First-principles data

Formula & Space group & Theory & Unscreened free-carrier plasma energy ħω_p [eV] & Lowest principal unscreened plasma frequency [eV] & Lowest plasmon energy [eV] & Solar absorptance of an opaque sample [%] & Daylight transmittance of a 10 nm film [%] & Width of the hyperbolic frequency range [eV] \\
\hline
tetragonal HoZrSb & I4/mmm & r2SCAN+rVV10 & 3.39 & 2.68 & 16.37 & 50 & 33 & 0.00 \\